Computed values

orthorhombic NdPtSn (Pnma)
functional: r²SCAN
worst-axis ρ_0λ: 33.2 ×10⁻¹⁶ Ω m²

monoclinic Rb2PbSnCl6 (P21/c)
functional: r2SCAN+rVV10
energy above the hull (EAH): 32 meV atom⁻¹
cohesive energy: 3.33 eV atom⁻¹
density: 3.69 g/cm3
heat of formation with spin-orbit effects included: -1.690 eV atom⁻¹

TaW3 (P2/m)
functional: r²SCAN
median phonon energy weighted by contribution to the resistivity at 77 K: 19 meV

Ba8As5Se (I-4)
functional: r2SCAN+rVV10
mean atomic volume: 34.8 Å^3/atom

tetragonal Y2Ge2O7 (P41212)
functional: evGW0
calculated bandgap energy: 6.95 eV

MgLaNi2Bi2 (P-3m1)
functional: HSE06
mean atomic volume: 21.3 Å^3/atom

rhombohedral Zr2AsTe2 (R-3m)
functional: LDA
incompressibility: 54 GPa

Fm-3m DyH2(110) on Fm-3m ScB12(110)
functional: r2SCAN+rVV10
interface separation energy: 3.39 J/m^2
minimum distance across the interface d_min: 1.28 Å
ΔΦ (film relative to the substrate): -2.08 eV